First-principles data

Formula	Space group	Functional	Computed energy band gap [eV]
ThNpS2	R-3m	DFT-r2SCAN	0.0